{"compound": "Rh₄ZnSi₂", "space_group": "#139", "method": "DFT (r2SCAN)", "electron-phonon resistivity at 300 K [μΩ cm]": 14.4}
{"compound": "Mg₄AuIn₂", "space_group": "#139", "method": "DFT (r2SCAN)", "electron-phonon resistivity at 300 K [μΩ cm]": 7.8}
{"compound": "Zr₃GeN", "space_group": "#63", "method": "DFT (r2SCAN)", "electron-phonon resistivity at 300 K [μΩ cm]": 37.0}
{"compound": "Nb₆RuAlC₄", "space_group": "#187", "method": "DFT (r2SCAN)", "electron-phonon resistivity at 300 K [μΩ cm]": 83.3}
{"compound": "Fe2Al", "space_group": "P-3m1", "method": "DFT (PBEsol)", "electron-phonon resistivity at 300 K [μΩ cm]": 8.0}
{"compound": "Lu₄CS₂", "space_group": "#65", "method": "DFT (PBEsol)", "electron-phonon resistivity at 300 K [μΩ cm]": 24.2}
{"compound": "Tb₃Cu₄Si₄", "space_group": "#71", "method": "DFT (r2SCAN)", "electron-phonon resistivity at 300 K [μΩ cm]": 21.0}
{"compound": "HfTa₂V₃N₆", "space_group": "#187", "method": "DFT (r2SCAN)", "electron-phonon resistivity at 300 K [μΩ cm]": 35.9}
{"compound": "TiNb₂Ru₅Al₂", "space_group": "#123", "method": "DFT (PBEsol)", "electron-phonon resistivity at 300 K [μΩ cm]": 15.6}
{"compound": "ZrTaRu", "space_group": "#107", "method": "DFT (PBEsol)", "electron-phonon resistivity at 300 K [μΩ cm]": 8.6}